monoclinic TbHo$_3$S$_6$ (space group P2$_1$/m), interstitial Ho ($\mathrm{Ho_{i}}$), in the growth that favours it most
functional: r²SCAN with HSE06 band edges
remark: further charges may be stable
energy of formation for net charge +3 with the electron chemical potential at the VBM: -3.31 eV

Sn3GeO8 (space group Immm), interstitial O, in the growth that favours it most
functional: r²SCAN with HSE06 band edges
energy of formation for net charge +2 with the electron chemical potential at the VBM: 2.99 eV
energy of formation for net charge +1 with the electron chemical potential at the VBM: 2.78 eV
energy of formation for net charge 0 with the electron chemical potential at the VBM: 3.58 eV
energy of formation for net charge -1 with the electron chemical potential at the VBM: 6.92 eV
energy of formation for net charge -2 with the electron chemical potential at the VBM: 9.68 eV